FeIn2Te4 (space group I-42m) was studied in r²SCAN+rVV10, where its energy separation to the next valence band of the same spin equals 0.27 eV.

Zn2MnTa2O8 (space group C2/c) was studied in r²SCAN+U, where its energy separation to the next valence band of the same spin equals 0.15 eV.

Ba2Fe2AlF11 (space group P32, trigonal) was studied in r²SCAN+U, where its energy separation to the next valence band of the same spin equals 0.06 eV and its separation of the valence-band edges of the two spin channels equals 0.05 eV.

Li2NpGeSe4 (space group P2/m, monoclinic) was studied in r²SCAN, where its energy separation to the next valence band of the same spin equals 0.00 eV.